First-principles data

r2SCAN run on Ta3Mn2Fe2As (P4mm) finished: unit cell volume = 109.1 Å³, number of atoms in the cell = 8